MnTa₂S₆ (C2/m) by r2SCAN+rVV10 -> mean phonon frequency (Mn) 206 cm-1, mean phonon frequency (Ta) 140 cm-1, mean phonon frequency (S) 284 cm-1
β-Ga2O3 (C2/m), C on O's site next to Hf on Ga's site by r2SCAN (remark: the host may rearrange around C_O–Hf_Ga(+3); the host may rearrange around C_O–Hf_Ga(+2)) -> transition level above valence band (+3/+2) 0.97 eV
FeBiTe (P2₁/c) by HSE06 -> volume 21.3 Å³ per atom
CoMnPtO₆ (P3̄1c) by r2SCAN+U -> states at the Fermi level per eV per atom of its element (Co 3d) 0.36, states at the Fermi level per eV per atom of its element (Mn 3d) 0.11, states at the Fermi level per eV per atom of its element (Pt 5d) 0.55, states at the Fermi level per eV per atom of its element (O 2p) 0.36
CrP₂O₇ (P1̄) by r2SCAN+U -> shear modulus 48 GPa, Young's modulus 112 GPa
Cs₂HOCl (P2₁/m) by MACE-MPA-0 (machine-learned potential) -> formation energy -1.68 eV per atom
CuMnHfSe₄ (Imma) by r2SCAN -> rms displacement at 298 K (Cu, a) 0.113 Å, rms displacement at 298 K (Cu, b) 0.119 Å, rms displacement at 298 K (Cu, c) 0.120 Å, rms displacement at 298 K (Mn, a) 0.106 Å, rms displacement at 298 K (Mn, b) 0.100 Å, rms displacement at 298 K (Mn, c) 0.106 Å
La₃VO₆ (Cmc2₁) by r2SCAN+U and HSE06 -> strongest infrared line 288 cm-1, strongest infrared line's intensity 878 km/mol, total infrared intensity 9592 km/mol, highest polar longitudinal frequency 654 cm-1
Ge₃Si₁₁ (R3m) by Tersoff (force field) (remark: without LO-TO splitting) -> highest zone-center phonon frequency 522 cm⁻¹
MoPt₂GeSi₂ (Pmc2₁) by r2SCAN -> states at the Fermi level per eV per atom of its element (Mo 4d) 0.46, states at the Fermi level per eV per atom of its element (Pt 5d) 0.12, states at the Fermi level per eV per atom of its element (Ge 4s) 0.014, states at the Fermi level per eV per atom of its element (Ge 4p) 0.10, states at the Fermi level per eV per atom of its element (Si 3p) 0.12
TiNb₅C₆ (C2/m) by r2SCAN -> mean interband ε2 from 800 to 2500 nm 14
BaGdCuTe3 (Cmcm), at 300 K by r2SCAN+rVV10 -> median free path (heat carriers) 18 nm, median speed (heat carriers) 1.5 km/s, median lifetime (heat carriers) 11 ps
amorphous Hf54Zr33Al13 oxide by r2SCAN+rVV10 (remark: a learned potential made the glass) -> harmonic heat capacity (100 K) 0.133 J/(g K), harmonic heat capacity (150 K) 0.205 J/(g K), harmonic heat capacity (200 K) 0.263 J/(g K), harmonic heat capacity (250 K) 0.307 J/(g K), harmonic heat capacity (300 K) 0.339 J/(g K), harmonic heat capacity (400 K) 0.380 J/(g K)
NaOH·4H₂O (C2) by r2SCAN+rVV10 -> mean electron effective mass 0.54 electron masses
La₂MgNiO₆ (R3̄), Vac_Ni center, in the growth that favours it most by r2SCAN with HSE06 band edges (remark: further charges may be stable) -> formation energy with Fermi level at valence band top (charge -4) 12.38 eV
xenon (Fmmm) by G0W0+BSE -> binding energy of the lowest direct exciton 1.747 eV, energy of the lowest bright exciton 7.785 eV, refractive index at 589 nm with excitons 1.449 [measured: Xe (solid, Fm-3m): exciton binding energy = 1 eV (single crystal, n=1 Frenkel exciton), refractive index = 1.485 (at 589 nm, 80 K)]
Co₂(AsO₄)Cl (P2₁/m) by r2SCAN+U -> shear modulus 34.5 GPa, Young's modulus 91.3 GPa, Poisson ratio 0.32, density 4.30 g/cm³, hydrostatic bulk modulus 82.5 GPa, universal anisotropy index 0.61
Fm-3m SrF2(111) on R-3m TlBiS2(0001) by r2SCAN+rVV10 -> work of separation 0.213 J/m², shortest distance across 3.16 Å, interface dipole -0.197 eV
C24H26Cr (P-1) by r2SCAN+rVV10 -> electron mass (at 6° from [11−1]) 15 m_e, electron mass (at 23° from [1−11]) 47 m_e
Cd₃MgS₃Te (R3m) by r2SCAN+rVV10 -> calculated smallest direct gap 1.503 eV
Sr8Ag (I4/mmm) by r2SCAN (remark: metallic, and in good metals electrons carry most of the heat) -> bulk over shear modulus 1.76, longitudinal sound speed 2.63 km/s, transverse sound speed 1.50 km/s, mean sound speed 1.66 km/s, Debye temperature 135 K, minimum lattice thermal conductivity 0.23 W/(m K)
NaIr(SO₄)₂ (C2/m) by r2SCAN -> nearest neighbours (S–O) 1.44 Å, nearest neighbours (Ir–O) 2.04 Å, nearest neighbours (Na–O) 2.36 Å
potassium octafluorotantalate(V) (P6₃mc), 2p3/2 core orbital of potassium by HSE06 -> binding energy from the valence band top 289.05 eV
ZrPtSSe₃ (P3m1) by rVV10 -> volume 23.5 Å³ per atom
Ca₂NI (P6₃/mmc), +3% biaxial strain in the (10-10) plane by r2SCAN+D3(BJ)-ATM -> lowest optical phonon at the zone centre (negative if imaginary) 46.90 cm⁻¹, mean electronic relative permittivity 5.099, long-wavelength refractive index (mean over directions) 2.258
Ba5CdAl5 (P-6m2), (0001) surface by r2SCAN -> surface energy 0.44 J/m²
Cu₁₆NiGa₁₅Se₂₄S₈ (P1) by r2SCAN -> net magnetic moment 0.00 μB per atom
Ca₄AuIn (P2₁/m) by r2SCAN -> permittivity at 633 nm (ε1) -7.7, permittivity at 633 nm (ε2) 12
palladium(II) metaarsenate (Pmna) by r2SCAN -> strongest infrared line 790 cm-1, strongest infrared line's intensity 1625 km/mol, total infrared intensity 5163 km/mol, highest polar longitudinal frequency 923 cm-1
MgTiCu4Al2 (P4/mmm) by r2SCAN -> electrons per atom (filled shells, Ti 3d) 3.1, band centre from the Fermi level (filled shells, Ti 3d) -2.09 eV, electrons per atom (filled shells, Cu 3d) 9.7, band centre from the Fermi level (filled shells, Cu 3d) -3.80 eV, electrons per atom (filled shells, Al 3p) 3.1, band centre from the Fermi level (filled shells, Al 3p) -3.47 eV
benitoite-type KMgP₃O₉, Mg_K center by r2SCAN with HSE06 band edges -> zero phonon line (hole capture at charge 0) 5.74 eV, relaxation energy (hole capture at charge 0) 1.70 eV, mean phonon energy (hole capture at charge 0) 50 meV, classical barrier to nonradiative capture (hole capture at charge 0) 2.39 eV, emission peak if radiative (hole capture at charge 0) 4.03 eV, emission width at 300 K (hole capture at charge 0) 0.80 eV
Ba₃SmInS₆ (R3̄c) by HSE06 -> electronic permittivity 5.27, refractive index 2.29, birefringence 0.124, reflectance below the gap 0.154, electronic polarisability 41.3 Å³ per formula unit